DFT results

When orthorhombic thallium praseodymium manganese telluride TlPr2MnTe5 (space group No. 59) is calculated with DFT-r2SCAN, the cell volume is 596.3 Å³ and the number of atoms in the cell is 18.
When MgCd2Se3 (space group Cmc21) is calculated with WC, the volume of the unit cell (Z = 4) is 658.0 Å³.
When rock-salt LaSe (space group No. 225) is calculated with SevenNet-l3i5 (machine-learned potential), the unit cell volume is 227.5 Å³ and the number of formula units Z is 4.
When trigonal magnesium iron indium sulfide MgFeInS4 (space group No. 156) is calculated with DFT-r2SCAN, the volume of the unit cell is 158.1 Å³ and the number of formula units Z is 1.
When tetragonal strontium lanthanum tantalum oxide Sr2LaTaO6 (space group No. 123) is calculated with CHGNet 0.3.0 (machine-learned potential), the cell volume (Z = 1) is 162.6 Å³.
When monoclinic palladium tin fluoride PdSnF8 (space group No. 12) is calculated with rev-vdW-DF2, the conventional cell volume (20 atoms) is 265.2 Å³.
We ran PBE+U on orthorhombic lithium silver iron oxide LiAgFe2O4 (space group No. 74) and found that its unit-cell volume is 347.8 Å³ and its number of atoms in the cell is 32.
When Y4GeAs3 (space group Pm-3m) is calculated with DFT-r2SCAN, the conventional cell volume is 198.7 Å³, the number of atoms in the cell is 8 and the volume per atom is 24.84 Å³.
We ran DFT-r2SCAN on rhombohedral intermetallic Fe6CoSn (space group No. 166) and found that its volume of the conventional unit cell (hexagonal axes) is 304.3 Å³ and its number of formula units Z is 3.
We ran DFT-r2SCAN on monoclinic intermetallic YAgAu3 (space group No. 11) and found that its unit cell volume is 193.9 Å³, its number of formula units Z is 2 and its volume per atom is 19.39 Å³.
When monoclinic strontium silver gallium silicide SrAg2GaSi (space group No. 5) is calculated with DFT-r2SCAN, the unit cell volume (10 atoms) is 213.3 Å³.
We ran r2SCANh on delafossite CuFeO2 (space group No. 166) and found that its cell volume V (hexagonal axes, 12 atoms) is 135.6 Å³ and its volume per atom is 11.30 Å³.
We ran r2SCAN+U on MnV3Sb2(PO4)6 (space group P1) and found that its unit cell volume is 474.1 Å³ and its number of atoms in the cell is 36.
We ran r2SCAN+rVV10 on trigonal LiScP2S6 (space group No. 163) and found that its volume of the unit cell is 415.6 Å³, its number of formula units Z is 2 and its volume per atom is 20.78 Å³.
We ran DFT-r2SCAN on orthorhombic zinc aluminum silicide ZnAl14Si (space group No. 38) and found that its volume of the unit cell (Z = 2) is 504.0 Å³ and its volume per atom is 15.75 Å³.
We ran DFT-r2SCAN on tetragonal scandium selenide Sc2Se (space group No. 129) and found that its volume of the unit cell is 133.0 Å³ and its number of atoms in the cell is 6.
When cubic strontium aluminum oxide Sr3AlO (space group No. 221) is calculated with MACE-MPA-0 (machine-learned potential), the conventional cell volume (5 atoms) is 138.4 Å³ and the volume per atom is 27.67 Å³.
We ran PET-MAD-S 1.6 (machine-learned potential) on zinc-blende SiC and found that its unit cell volume is 82.78 Å³ and its number of formula units Z is 4.
We ran vdW-DF2 on tetragonal lanthanum iridium platinum silicide LaIrPtSi2 (space group No. 129) and found that its volume of the conventional unit cell is 195.3 Å³ and its number of formula units Z is 2.
When CsPN2 (space group Fd-3m) is calculated with DFT-PBEsol, the cell volume is 438.7 Å³ and the number of formula units Z is 8.
We ran DFT-PBEsol on tetragonal aluminum antimonide AlSb (space group No. 136) and found that its cell volume V (8 atoms) is 247.1 Å³ and its volume per atom is 30.88 Å³.
When Au (space group Fm-3m) is calculated with PW91, the unit cell volume (4 atoms) is 72.89 Å³.
When trigonal intermetallic LaAu2AgAl2 (space group No. 164) is calculated with DFT-r2SCAN, the cell volume V is 123.2 Å³ and the number of formula units Z is 1.
When monoclinic CdIn4As4Se (space group No. 8) is calculated with DFT-r2SCAN, the unit cell volume (Z = 2) is 571.8 Å³ and the volume per atom is 28.59 Å³.